Compound	Symmetry	Functional	Result
Rh6Mg4InGa	I4/mmm	r2SCAN	volume of the conventional unit cell 355.8 Å³; number of formula units Z 2
Ta2PtSe7	C2/m	r2SCAN+D4	volume of the conventional unit cell 908.0 Å³; number of atoms in the cell 40
ordered Ba₀.₅Ca₀.₅Sr₂InO	I4/mmm	LDA	volume of the conventional unit cell 518.5 Å³; number of atoms in the cell 20
rhombohedral TiF3	R-3c	PBE0	volume of the conventional unit cell (hexagonal axes) 366.7 Å³; number of atoms in the cell 24
ordered Hf₀.₅Zr₀.₅Se₂	P2₁/m	LDA	volume of the conventional unit cell 283.0 Å³; number of atoms in the cell 12
HfZr4Ag	P4/mmm	PET-MAD-S 1.6 (machine-learned potential)	volume of the conventional unit cell 133.3 Å³; number of atoms in the cell 6
AgAu₂Cu₉	P3̄m1	r2SCAN+SOC	volume of the conventional unit cell 155.5 Å³; number of formula units Z 1
Bi₂O(SeO₃)(SeO₄)	P2₁/c	HSE06+D3	volume of the conventional unit cell (Z = 4) 681.6 Å³